With r2SCAN, we obtain for magnesium indium selenide (I$\bar{4}$, #82) an electronic part of the relative permittivity (ε$_{el}$) of 5.98. Calculations on aluminium orthophosphate (I$\bar{4}$, #82) with G0W0 from r2SCAN yield a calculated E$_g$,dir − E$_g$ (G0W0, no excitonic effects) of 0.00 eV. Calculations on Fe$_3$Ga$_3$O$_8$ (C2/m, #12) with r2SCAN+U yield a max. atomic moment of 3.95 μ_B, a μ_0M_s of 0.00 T and an energy of the lowest non-ferromagnetic order relative to the ferromagnetic state of -7 meV per magnetic atom. Calculations on tellurium(VI) oxide (R$\bar{3}$, #148) with r2SCAN+rVV10 yield a formation energy of -0.94 eV per atom. Experiment gives TeO3 (R-3c) a formation enthalpy of -352 kJ/mol.